Calculated properties

Task: estimate the r2SCAN meta-GGA result for the titanium manganese boride TiMnB (P-62m).
Answer: unit cell volume (9 atoms) 97.47 Å³ and volume per atom 10.83 Å³

Q: What does r2SCAN meta-GGA give for SrCaLaCu2ZnSi3 (Ama2)?
A: The volume of the unit cell is 783.0 Å³ and the number of atoms in the cell is 36.

Q: What does DFT (PBEsol) give for Pt2Co3 intermetallic (P-3m1)?
A: The unit cell volume (Z = 1) is 71.63 Å³.

Q: What does vdW-DF-C09 give for CoNiInBi intermetallic (Pmn2_1)?
A: The unit cell volume is 143.5 Å³, the number of formula units Z is 2 and the volume per atom is 17.94 Å³.

Q: What does SevenNet-l3i5 (machine-learned potential) give for SnSi2C (R3m)?
A: The cell volume V (hexagonal axes, Z = 3) is 213.6 Å³.

Q: What does r2SCAN meta-GGA give for the bismuth vanadium oxide BiVO4 (C222_1)?
A: The cell volume (Z = 4) is 385.0 Å³.

Task: estimate the HSE06 hybrid DFT result for Al4N3P (Pmm2).
Answer: unit cell volume 98.76 Å³ and number of atoms in the cell 8

Task: estimate the r2SCAN meta-GGA result for the sodium calcium iridium hydride NaCaIrH6 (F-43m).
Answer: cell volume V (36 atoms) 369.4 Å³

Q: What does r2SCAN meta-GGA give for Pb5S2SeTe2 (R-3m)?
A: The cell volume (hexagonal axes) is 908.9 Å³ and the number of formula units Z is 3.

Q: What does r2SCAN+U give for La2ThI2Br5 (I4/mmm)?
A: The unit cell volume (Z = 4) is 1305 Å³.

Task: estimate the r2SCAN meta-GGA result for Mg2Rh3Bi intermetallic (P-3m1).
Answer: unit-cell volume (6 atoms) 96.00 Å³ and volume per atom 16.00 Å³

Q: What does r2SCAN+rVV10 give for the copper zinc arsenide CuZnAs (F-43m)?
A: The unit cell volume (12 atoms) is 196.6 Å³.

Task: estimate the SCAN+rVV10 result for SrMg2AuAg (Fmm2).
Answer: volume of the unit cell 468.0 Å³ and number of atoms in the cell 20

Task: estimate the r2SCAN meta-GGA result for Cu6Sn intermetallic (P3).
Answer: unit cell volume 1110 Å³, number of formula units Z 11 and volume per atom 14.42 Å³

Q: What does r2SCAN meta-GGA give for NiPd4Cu4 intermetallic (I4/mmm)?
A: The unit-cell volume (Z = 2) is 234.5 Å³ and the volume per atom is 13.03 Å³.

Task: estimate the DFT (PBEsol) result for the cesium tin fluoride CsSn2F5 (I4/mmm).
Answer: unit-cell volume (16 atoms) 299.1 Å³

Q: What does DFT (PBE) give for K2CuSb (Cmcm)?
A: The unit cell volume is 534.1 Å³ and the number of atoms in the cell is 16.

Q: What does r2SCAN meta-GGA give for BaSr2CaO4 (P4/mmm)?
A: The volume of the conventional unit cell is 140.9 Å³ and the number of atoms in the cell is 8.

Task: estimate the r2SCAN meta-GGA result for the tantalum iron silicide Ta2FeSi2 (C2/m).
Answer: unit cell volume 280.4 Å³, number of formula units Z 4 and volume per atom 14.02 Å³

Task: estimate the r2SCAN+rVV10 result for the strontium magnesium nitride Sr2MgN2 (P2_1/m).
Answer: unit cell volume 190.8 Å³ and number of atoms in the cell 10

Q: What does DFT (PBE) give for HfZr5N6 (C2/m)?
A: The conventional cell volume is 289.5 Å³ and the number of formula units Z is 2.

Task: estimate the DFT-LDA result for InSbSe3 (Cmc2_1).
Answer: unit cell volume 510.7 Å³, number of formula units Z 4 and volume per atom 25.54 Å³

Task: estimate the r2SCAN meta-GGA result for VSi3C3H2S2 (P3m1).
Answer: conventional cell volume (Z = 1) 139.0 Å³

Q: What does DFT (PBEsol) give for BeZnSnPbSb4 (I-4)?
A: The unit-cell volume (16 atoms) is 477.1 Å³ and the volume per atom is 29.82 Å³.

Q: What does r2SCAN meta-GGA give for Sr4Ce4O11(O2) (Pm)?
A: The unit cell volume (21 atoms) is 325.9 Å³.

Task: estimate the r2SCAN meta-GGA result for ScNiGa2 (Cmcm).
Answer: unit cell volume 244.6 Å³ and number of atoms in the cell 16

Q: What does DFT (PBEsol) give for the magnesium zinc fluoride MgZn2F6 (P-31m)?
A: The volume of the conventional unit cell (Z = 1) is 100.7 Å³.

Q: What does r2SCAN+rVV10 give for Al4AsP3 (Amm2)?
A: The volume of the unit cell is 336.0 Å³ and the number of formula units Z is 2.

Task: estimate the r2SCAN+U result for the tin tungsten fluoride SnWF6 (C2/c).
Answer: unit cell volume 502.7 Å³ and number of atoms in the cell 32

Q: What does r2SCAN+rVV10 give for Cd2SnGeP4 (I-4)?
A: The unit cell volume is 379.2 Å³ and the number of formula units Z is 2.

Task: estimate the r2SCAN meta-GGA result for Sr2CuCoO5 (I4mm).
Answer: volume of the conventional unit cell (18 atoms) 227.9 Å³

Q: What does r2SCAN meta-GGA give for the mercury cadmium tin fluoride Hg2CdSnF6 (Pnnm)?
A: The volume of the conventional unit cell (Z = 2) is 356.8 Å³ and the volume per atom is 17.84 Å³.